Calculated properties

With r2SCAN, we obtain for CeNi₂P₂ (I4/mmm) (remark: doubtful) a c lattice constant of 9.329 Å and a maximum first-shell P–neighbour separation r_max of 2.358 Å.
With r2SCAN+rVV10 with HSE06 band edges, we obtain for N_Te in ZnIn₂TeSe₃ (P1) (under the most favorable growth conditions for the defect) (remark: further charges may be stable) a defect formation energy at the valence band maximum (q = 0) of 3.16 eV and a defect formation energy at the valence band maximum (q = -1) of 3.70 eV.
Calculations on potassium hexafluoroniobate (P4₂/mcm) with r2SCAN yield a largest component of the Pockels tensor of 0.00 pm/V, a (n³r)_max of 0.00 pm/V and a maximum electro-optic figure of merit n³r/ε (ε along the field) of 0.00 pm/V.
Calculations on AcPd2B (P6222) with r2SCAN yield a magnetic moment per atom of 0.00 μB per atom.
With r2SCAN, we obtain for HfZrNb₂ (Cmm2) a R(450 nm) of 47 %, a R(550 nm) of 52 %, a R(633 nm) of 65 % and a R(650 nm) of 67 %.
Calculations on HfSeS (P3m1) with r2SCAN and r2SCAN+rVV10 (remark: signs depend on the cell's orientation) yield a lattice-mediated part of the Pockels coefficient r51 of -2.78 pm/V, a lattice-mediated part of the Pockels coefficient r22 of -0.79 pm/V, a lattice-mediated part of the Pockels coefficient r33 of -0.60 pm/V and a lattice-mediated part of the Pockels coefficient r13 of 0.60 pm/V.
With r2SCAN+rVV10, we obtain for I4/mmm NbPd3(001) on Fm-3m LaN(100) a shortest interatomic distance across the interface of 2.01 Å and an interface dipole potential of 2.58 eV.
Calculations on Rb2CdCr2O8·2H2O (P-1) with r2SCAN yield an elastic constant C45 of -3.9 GPa, an elastic constant C46 of 0.2 GPa and an elastic constant C56 of 0.7 GPa.